tetragonal tungsten disilicide (I4/mmm, no. 139), 600 K by DFT-r2SCAN → median mean free path Λ of thermal energy carriers 27 nm, median v_g (heat carriers) 3.5 km s⁻¹, median τ_ph (heat carriers) 7.6 ps
ZnH₂Se₂O₈ (P2₁/c, no. 14), 300 K by DFT-r2SCAN → median mean free path Λ of thermal energy carriers 8.0 nm, median v_g (heat carriers) 2.0 km s⁻¹
BaCu2Te2 (Pnma), at 300 K by r2SCAN+rVV10 → median mean free path Λ of thermal energy carriers 2.5 nm, median v_g (heat carriers) 1.3 km s⁻¹, median τ_ph (heat carriers) 2.0 ps
ZnFe(PO₄)₂ (P2₁/m, no. 11), 600 K by r2SCAN+U → median mean free path Λ of thermal energy carriers 11 nm, median v_g (heat carriers) 3.1 km s⁻¹, median τ_ph (heat carriers) 3.1 ps
CuAsS₂ (Pnma, no. 62), 300 K by r2SCAN+rVV10 → median mean free path Λ of thermal energy carriers 40 nm, median v_g (heat carriers) 2.2 km s⁻¹, median τ_ph (heat carriers) 17 ps
zinc oxide (P6₃mc, no. 186), 300 K by DFT-r2SCAN → median mean free path Λ of thermal energy carriers 97 nm, median v_g (heat carriers) 2.7 km s⁻¹, median τ_ph (heat carriers) 39 ps
LiBaSb (P6₃/mmc, no. 194), 300 K by r2SCAN+rVV10 → median mean free path Λ of thermal energy carriers 26 nm, median v_g (heat carriers) 1.7 km s⁻¹, median τ_ph (heat carriers) 15 ps
Y₃ScS₆ (P2₁/m, no. 11), 300 K by DFT-r2SCAN → median mean free path Λ of thermal energy carriers 31 nm, median v_g (heat carriers) 2.9 km s⁻¹, median τ_ph (heat carriers) 11 ps